Rh3CoAs4P4 (space group P1)
functional: PBEsol
volume of the conventional unit cell: 185.9 Å³
number of formula units Z: 1

PtCdIn (space group P4/nmm)
functional: PBEsol
volume of the conventional unit cell (Z = 2): 128.2 Å³